Computed values

## La<sub>2</sub>Rh<sub>2</sub>Sn (C2/c, No. 15)
DFT-r2SCAN results
unit cell volume (20 atoms): 470.0 Å³

## La<sub>2</sub>SbS (R-3m, No. 166)
r²SCAN+rVV10 results
unit cell volume (hexagonal axes, Z = 3): 358.1 Å³
volume per atom: 29.84 Å³

## NbSnS2Se2 (P-3m1)
DFT (LDA) results
unit cell volume (6 atoms): 125.3 Å³

## NbGaN<sub>2</sub> (P3m1, No. 156)
DFT-HSE06 results
unit cell volume: 49.52 Å³
number of atoms in the cell: 4
volume per atom: 12.38 Å³

## Ti<sub>3</sub>CoPt<sub>2</sub>Si<sub>3</sub> (P3m1, No. 156)
MACE-MPA-0 (machine-learned potential) results
unit cell volume (9 atoms): 148.2 Å³

## Pt<sub>2</sub>S<sub>3</sub> (Pmmn, No. 59)
r²SCAN+rVV10 results
unit cell volume: 215.0 Å³
number of atoms in the cell: 10

## KTiF<sub>3</sub> (C2/m, No. 12)
r²SCAN+U results
unit cell volume: 296.2 Å³
number of formula units Z: 4

## antifluorite Rb2O (Fm-3m)
PET-MAD (a learned potential that was trained on r²SCAN), at its own relaxed structure and not DFT's results
unit cell volume: 308.5 Å³
number of atoms in the cell: 12

## rhombohedral BiAl(BO₃)₂ (R-3)
r²SCAN0 results
unit cell volume (hexagonal axes, 30 atoms): 300.3 Å³
volume per atom: 10.01 Å³

## YIn<sub>2</sub>Ga<sub>2</sub>Sb<sub>5</sub> (Immm, No. 71)
DFT-r2SCAN results
unit cell volume: 542.6 Å³
number of atoms in the cell: 20
volume per atom: 27.13 Å³

## NaCuIn2Se4 (Aem2)
vdW-DF-C09 results
unit cell volume (32 atoms): 888.3 Å³

## Hf<sub>2</sub>Rh<sub>6</sub>C (Fm-3m, No. 225)
vdW-DF3-opt2 results
unit cell volume (36 atoms): 507.5 Å³